Computed values

| crystal | space group | system | theory | remark | result |
|---|---|---|---|---|---|
| SrKBr3 | R-3 | - | HSE06 hybrid DFT | - | calculated band gap 5.81 eV |
| Mn3Co | Cmcm | - | r2SCAN meta-GGA | - | magnetization M 1.12 μB/atom |
| Sn3PdBa2 | Fmmm | - | r2SCAN meta-GGA | - | average net Bader charge per Ba atom 1.30 e; average net Bader charge per Pd atom -0.89 e; average net Bader charge per Sn atom -0.57 e |
| Li8TeSe3O16 | P2 | - | SOGGA | doubtful: it includes the strain energy of another functional's geometry | mixing enthalpy with respect to P4122 Li2TeO4 and P4122 Li2SeO4 5.030 meV per atom |
| Li3NiOF3 | P4/mmm | - | r²SCAN+U | - | effective mass of holes in the a–b plane 0.57 m_e |
| Au2Se4O11 | C2/c | O vacancy (VO), 8f site at (0.13, 0.05, 0.75), in equilibrium with the host's decomposition products | r²SCAN with HSE06 band edges | further charges may be stable | defect formation energy at the valence band maximum (q = +2) -1.46 eV; defect formation energy at the valence band maximum (q = +1) -0.33 eV; defect formation energy at the valence band maximum (q = 0) 1.30 eV |
| Ga2Mg3Ba | C2/m | (100) surface plane, 7.7 Å thick film | r2SCAN meta-GGA | - | work function φ 3.16 eV |
| hexagonal CaH2 | - | - | r²SCAN+SOC | - | Seebeck coefficient S (undoped, DOS scattering, 600 K) 819 μV/K; Seebeck coefficient S (undoped, DOS scattering, 900 K) 569 μV/K |
| Ag3RhMg4 | P4/mmm | - | r2SCAN meta-GGA | - | number of 4d electrons per rhodium atom in filled states 8.9; DOS-weighted average of E − EF over occupied Rh 4d states -2.02 eV; number of 4d electrons per silver atom in filled states 9.9; DOS-weighted average of E − EF over occupied Ag 4d states -5.37 eV |
| Co4Nb3Ge4 | Immm | - | optB86b-vdW | - | D(E) averaged from about 0.4 eV below to about 0.4 eV above EF 0.713 states/eV per atom |
| HfScNO2 | I212121 | (001) in-plane biaxial strain of -1% | DFT (PBEsol) | - | electron effective mass 0.56 m_e |
| NbNi4In | Cmcm | - | r2SCAN meta-GGA | - | Nb-site Vzz -5.89 ×10²¹ V/m²; asymmetry parameter of the electric field gradient at Nb 0.86; Nb quadrupolar coupling constant CQ (absolute value) 45.5 MHz; max. NQR freq. (Nb) 7.11 MHz; In-site Vzz -15.5 ×10²¹ V/m²; asymmetry parameter of the electric field gradient at In 0.14 |
| Li2TeCl6 | P-31m | - | r²SCAN+rVV10 | - | crystal density 2.84 g/cc; decomposition energy ΔEd (compound minus competing phases) 9 meV per atom; E_coh per atom 2.89 eV atom⁻¹ |
| Pt5Pd2Zr | I4/mmm | - | r2SCAN meta-GGA | - | Bader volume averaged over Zr sites 11.1 Å^3; Bader volume averaged over Pd sites 14.7 Å^3; Bader volume averaged over Pt sites 17.1 Å^3 |
| Sc6Pt2O | P21/c | - | r2SCAN meta-GGA | - | O-site Vzz -1.07 ×10²¹ V/m²; asymmetry parameter of the electric field gradient at O 0.23; O quadrupolar coupling constant CQ (absolute value) 0.660 MHz; max. NQR freq. (O) 0.196 MHz |
| Y3S4 | P63/m | - | r2SCAN meta-GGA | - | calculated band gap 0.00 eV |
| Cu2Pt5Ni2 | C2/m | - | r2SCAN meta-GGA | - | Ni 3d partial density of states at the Fermi level per eV per Ni atom 1.71; Pt 5d partial density of states at the Fermi level per eV per Pt atom 0.92; Cu 3d partial density of states at the Fermi level per eV per Cu atom 0.30 |
| Ni4RhPt5 | P4/mmm | - | r2SCAN meta-GGA | - | d ln M/d ln V 1.02; bulk modulus B 238 GPa |
| Al2SrSb2O7 | R32 | - | r2SCAN meta-GGA | - | crystal density 4.26 g/cc; decomposition energy ΔEd (compound minus competing phases) 25 meV per atom; E_coh per atom 5.36 eV atom⁻¹ |
| Ga3Fe13 | Amm2 | - | r2SCAN meta-GGA | - | modulus of rigidity 63.8 GPa; Young's modulus 168 GPa; lateral contraction ratio ν 0.32; crystal density 8.02 g/cc; bulk modulus B 154 GPa; universal anisotropy index A^U 4.1 |
| C7H13N3O3 | P21 | - | r²SCAN+rVV10 | - | electron effective mass 2.80 m_e |
| Ti2InN | R3m | - | r2SCAN meta-GGA | - | volume per atom 14.3 Å^3/atom |
| B20 RuGe | P213 | Ge 3d5/2 core level | HSE06 hybrid DFT | - | binding energy relative to the valence band maximum 28.95 eV |
| ZnRu2MgY4 | R-3m | - | r2SCAN meta-GGA | - | unscreened Drude plasma energy 4.07 eV; smallest eigenvalue of the unscreened plasma frequency tensor 3.95 eV; lowest bulk plasmon energy 12.49 eV; percentage of solar radiation absorbed by an opaque slab 46 %; visible light transmittance of a 10 nm film 27 %; hyperbolic bandwidth 0.00 eV |